Computed values

r²SCAN gives tetragonal BaGaMgNaS2Se2 [P-4, no. 81] a cell volume (Z = 2) of 414.2 Å³ and a volume per atom of 25.89 Å³.
PET-OMAD-S (machine-learned potential) gives monoclinic MgNZr2 [C2/m, no. 12] (remark: doubtful) a cell volume of 139.8 Å³ and a number of formula units Z of 2.